DFT results

When SrCaIr$_{2}$N$_{2}$ (space group #115) is calculated with DFT (r2SCAN), the states at the Fermi level per eV per atom of its element (Sr 4d) is 0.11, the states at the Fermi level per eV per atom of its element (Ca 3d) is 0.10, the states at the Fermi level per eV per atom of its element (Ir 5d) is 0.42 and the states at the Fermi level per eV per atom of its element (N 2p) is 0.19.
When HfCoSi (space group #63) is calculated with DFT (r2SCAN), the mean Bader charge (Hf) is 1.53 e, the mean Bader charge (Co) is -0.81 e and the mean Bader charge (Si) is -0.72 e.
We ran hybrid DFT (HSE06) on BaZnSi (space group #194) and found that its lowest optical phonon at the zone centre (negative if imaginary) is 66.88 cm⁻¹.
We ran hybrid DFT (HSE06) on the C$_{\mathrm{Si}}$–V$_{\mathrm{Si}}$ pair in beta-silicon nitride (remark: the host may rearrange around C_Si–v_Si(-1); C_Si–v_Si can rearrange into a lower defect; v_Si can rearrange into a lower defect) and found that its binding energy (positive if they attract) (C_Si(0) + v_Si(-1) → C_Si–v_Si(-1)) is 2.00 eV.
When N on O's site in WOF4 (space group I4) is calculated with hybrid DFT (HSE06) (remark: further charges may be stable), the transition level above valence band (+3/+1) is 1.89 eV, the transition level below conduction band (+3/+1) is 4.39 eV, the transition level above valence band (+1/0) is 2.27 eV, the transition level below conduction band (+1/0) is 4.01 eV, the transition level above valence band (0/-1) is 3.27 eV and the transition level below conduction band (0/-1) is 3.01 eV.
As measured, MgS (rock-salt, Fm-3m) has a formation enthalpy of -351 kJ/mol, or -1.82 eV/atom (298 K). We ran DFT (r2SCAN) on MgS (space group F-43m) and found that its formation energy is -1.7 eV per atom.
We ran hybrid DFT (HSE06) on V$_{\mathrm{O}}$ in strontium gallium tantalate (Sr$_{2}$GaTaO$_{6}$) (space group #87) (site 4e at 0 0 0.25) (remark: further charges may be stable) and found that its transition level above valence band (+2/0) is 3.52 eV, its transition level below conduction band (+2/0) is 2.15 eV, its transition level above valence band (0/-1) is 4.82 eV, its transition level below conduction band (0/-1) is 0.85 eV, its transition level above valence band (-1/-2) is 5.08 eV and its transition level below conduction band (-1/-2) is 0.59 eV.
When Y4PdAuPb2 (space group P-1) (2 + 2 superlattice) is calculated with DFT (PBEsol), the volume is 25 Å³ per atom.
We ran DFT (r2SCAN) on Au$_{4}$GaSn (space group #12) and found that its unscreened plasma energy of free electrons is 7.62 eV, its least unscreened plasma energy over polarisations is 6.22 eV, its lowest plasmon is 10.51 eV, its plasmonic quality −ε1/ε2 at 633 nm is 0.81, its sunlight absorbed by an opaque piece is 24 % and its daylight through a 10 nm film is 25 %.
We ran r2SCAN shifted to the HSE06 gap on TlOs(PO$_{4}$)$_{2}$ (space group #147) and found that its calculated onset above band gap is 0.10 eV, its onset of direct absorption at 10 per μm is 2.85 eV, its direct absorption at 589 nm is 0.00 per μm and its efficiency of an ideal solar cell 0.5 μm thick by direct absorption is 14.3 %.
When CsSn$_{4}$Bi$_{3}$ (space group #123) is calculated with PET-MAD-S 1.6 (machine-learned potential) (remark: doubtful: it relaxed to a cell whose proportions differ from the given one's by over 8%), the lowest optical phonon at the zone centre (negative if imaginary) is 23.09 cm⁻¹.
When Ti$_{2}$MoSi$_{2}$N$_{6}$ (space group #164) is calculated with DFT (r2SCAN), the volume is 10 Å³ per atom.
When Ni$_{3}$Ga$_{2}$Al$_{2}$ (space group #166) is calculated with DFT (r2SCAN), the unscreened plasma energy of free electrons is 5.88 eV, the least unscreened plasma energy over polarisations is 5.43 eV, the lowest plasmon is 16.84 eV, the plasmonic quality −ε1/ε2 at 633 nm is 0.48, the sunlight absorbed by an opaque piece is 39 % and the daylight through a 10 nm film is 41 %.
We ran hybrid DFT (HSE06) on Sm$_{2}$Te$_{2}$S (space group #63) (remark: 4f levels left out) and found that its calculated band gap is 0.6 eV.
We ran DFT (r2SCAN) on CuCo$_{2}$FeCr$_{8}$S$_{16}$ (space group #160) and found that its electron mass (in the ab plane) is 3.8 m_e and its electron mass (along c) is 2.0 m_e.
We ran r2SCAN+rVV10 on Rb2GaAlS4 (space group Fddd) and found that its quadrupole coupling size (Ga) is 7.66 MHz, its highest NQR line (Ga) is 3.87 MHz, its field gradient Vzz (Al) is 0.42 ×10²¹ V/m², its field gradient's asymmetry (Al) is 0.67, its quadrupole coupling size (Al) is 1.49 MHz and its highest NQR line (Al) is 0.416 MHz.